Simulation summary

Holes in the valence band of double perovskite La2LiO6Sb was studied in HSE06 + SOC, where its highest power factor over relaxation time (300 K) equals 17 ×10¹⁰ W/(m K² s), its highest power factor over relaxation time (600 K) equals 21 ×10¹⁰ W/(m K² s) and its highest power factor over relaxation time (900 K) equals 20 ×10¹⁰ W/(m K² s). Within r2SCAN meta-GGA, F4HgPb (No. 140) is found to have an electron mass (in the ab plane) of 0.61 m_e and an electron mass (along c) of 0.57 m_e. Within HSE06 hybrid DFT, Cd2MoZn4 (No. 139) (remark: doubtful: the average over energy may be far from the value at the Fermi level itself, and can even change the other way) is found to have a density of states within about 0.2 eV of the Fermi level of 0.372 states/eV per atom. titanium tetrafluoride (No. 15) was studied in r2SCAN+rVV10, where its energy above hull equals 30 meV/atom, its cohesive energy equals 5.32 eV/atom and its density equals 3.20 g/cm³. Measurements on TiF4 (Pnma) find a cohesive energy of 5.06 eV per atom (heats of formation) and a density of 2.798 g/cm³ (293.7 K). Al3Ni2Ta (No. 123) was studied in DFT (PBEsol), where its volume equals 13 Å³/atom. Within r2SCAN meta-GGA, Ba4IrSr5 (No. 139) is found to have a bulk modulus of 11 GPa. Within r2SCAN+U shifted to the HSE06 gap, Br2F4K2V (No. 69) is found to have an onset of direct absorption at 1 per μm of 3.72 eV, a calculated onset above band gap of 0.90 eV, an onset of direct absorption at 10 per μm of 3.83 eV, a direct absorption at 589 nm of 0.00 per μm and an efficiency of an ideal solar cell 0.5 μm thick by direct absorption of 1.0 %. CsAuTe2Se (C2/c) was studied in r2SCAN meta-GGA, where its mean distance from Se to its 2 nearest neighbours equals 2.624 Å and its mean distance from Te to its 2 nearest neighbours equals 2.615 Å. Rb2VO2F3 (Pnma) was studied in r2SCAN shifted to the HSE06 gap, where its refractive index at long wavelengths equals 1.68, its electronic permittivity equals 2.83, its refractive index at 589 nm equals 1.71, its birefringence at long wavelengths equals 0.217, its birefringence at 589 nm equals 0.243 and its Abbe number equals 34. Within r2SCAN + SOC, conduction-band electrons in BaGaO5Sb (No. 15) is found to have a Seebeck coefficient at 900 K (doping 1e+18 per cm³) of -500 μV/K, a Seebeck coefficient at 900 K (doping 1e+19 per cm³) of -304 μV/K and a Seebeck coefficient at 900 K (doping 1e+20 per cm³) of -130 μV/K. cubic perovskite barium tin oxide (temperature: 300, grain: 20, mass of: O, mass: 4.0) was studied in Boltzmann equation in r2SCAN, with O's mass set to 4, where its share of the lattice thermal conductivity that is tunnelling between modes at 300 K by the Boltzmann equation in r2SCAN, with one element's mass changed equals 2.83 %, its share of the heat-carrying phonons' scattering that is by four-phonon collisions at 300 K by the Boltzmann equation in r2SCAN, with one element's mass changed equals 8.5 %, its free path beyond which half of the heat is carried at 300 K by the Boltzmann equation in r2SCAN, with one element's mass changed equals 22.5 nm, its lattice thermal conductivity along a at 300 K by the Boltzmann equation in r2SCAN, with one element's mass changed equals 14.22 W/(m K), its lattice thermal conductivity along b at 300 K by the Boltzmann equation in r2SCAN, with one element's mass changed equals 14.22 W/(m K) and its lattice thermal conductivity along c at 300 K by the Boltzmann equation in r2SCAN, with one element's mass changed equals 14.22 W/(m K). Within r2SCAN + SOC, Rb2(NH3)2C2 (No. 12) is found to have a valence spin splitting of 0.00 meV, a valence spin splitting coefficient α of 0.00 eV Å, a conduction spin splitting of 0.00 meV and a conduction spin splitting coefficient α of 0.00 eV Å.